Calculated properties

hexagonal AlPdY (P-62m) by MACE-MPA-0 (machine-learned potential) -> unit-cell volume 184.3 Å³, number of formula units Z 3, volume per atom 20.48 Å³
Ta3RbTe3 (P2_1/m) by r2SCAN+rVV10 -> unit-cell volume (Z = 2) 406.0 Å³